First-principles data

hydrogen fluoride (HF) (Cmc2_1) was studied in derived from r²SCAN and from harmonic phonons (PBEsol), where its ρc_v (PBEsol, harmonic, 298 K) equals 2.42 MJ/(m³·K).